[GGA-PBEsol] Fe3Cu2 (P-3m1) (remark: another spin order may be lower): magnetic moment = 8.07 μB per formula unit
[r2SCAN+U] CuTcO4 (Fd-3m): magnetic moment = 0.00 μB/formula unit